Calculated properties

silica (space group P-3m1) was studied in r2SCAN+D3(BJ), where its volume of the conventional unit cell equals 27.92 Å³ and its number of atoms in the cell equals 3.
Within r2SCAN+rVV10, CoZnPF (space group I4/mmm) is found to have a volume of the conventional unit cell (16 atoms) of 206.9 Å³.
Within DFT-PBEsol, WMoSiGe3 (space group Cm) is found to have a unit cell volume of 173.7 Å³, a number of formula units Z of 2 and a volume per atom of 14.48 Å³.
Sr3MgN (space group Pm-3m) was studied in DFT-r2SCAN, where its cell volume (5 atoms) equals 153.9 Å³.
Within HSEsol, La2Ni2GeAs (space group P-6m2) is found to have a volume of the unit cell of 121.4 Å³, a number of formula units Z of 1 and a volume per atom of 20.24 Å³.
MnBrCl (space group Pmn21) was studied in DFT-HSE06, where its cell volume (Z = 2) equals 149.2 Å³.
Within DFT-PBE, Ga3Al2As3Sb2 (space group I-4m2) is found to have a cell volume V of 523.5 Å³ and a number of formula units Z of 2.
Within DFT-r2SCAN, CmTaO4 (space group C2/c) is found to have a unit-cell volume (24 atoms) of 314.6 Å³.